Calculated properties

| compound | space group | functional | result |
|---|---|---|---|
| TiNi9Sb2 | P4/mmm | r2SCAN meta-GGA | interband ε2 (0.5 eV) 38; interband ε2 (0.75 eV) 55; interband ε2 (1 eV) 47; interband ε2 (1.25 eV) 51; interband ε2 (1.5 eV) 46; interband ε2 (2 eV) 23 |
| La₂YIn | I4/mmm, no. 139 | r2SCAN meta-GGA | interband ε2 (3 eV) 9.7; interband ε2 (5 eV) 6.2 |
| Rh₂MoGa | P4/mmm, no. 123 | r2SCAN meta-GGA | interband ε2 (0.5 eV) 32; interband ε2 (0.75 eV) 33; interband ε2 (1 eV) 36; interband ε2 (1.25 eV) 36; interband ε2 (1.5 eV) 41; interband ε2 (2 eV) 34 |
| Ba2Mg | P4/mmm | r2SCAN meta-GGA | interband ε2 (3 eV) 5.7; interband ε2 (5 eV) 1.8 |
| MgZrCu | I4mm, no. 107 | r2SCAN meta-GGA | interband ε2 (3 eV) 13; interband ε2 (5 eV) 7.1 |
| BaScPt₂Ga₂ | P3̄m1, no. 164 | r2SCAN meta-GGA | interband ε2 (0.5 eV) 65; interband ε2 (0.75 eV) 30; interband ε2 (1 eV) 21; interband ε2 (1.25 eV) 14; interband ε2 (1.5 eV) 15; interband ε2 (2 eV) 12 |
| Cu₂SeCl₂ | C2/c, no. 15 | r2SCAN meta-GGA | interband ε2 (0.5 eV) 19; interband ε2 (0.75 eV) 28; interband ε2 (1 eV) 13; interband ε2 (1.25 eV) 11; interband ε2 (1.5 eV) 8.0; interband ε2 (2 eV) 5.3 |
| Ca2InGa | P4/mmm | r2SCAN meta-GGA | interband ε2 (3 eV) 8.6; interband ε2 (5 eV) 4.8 |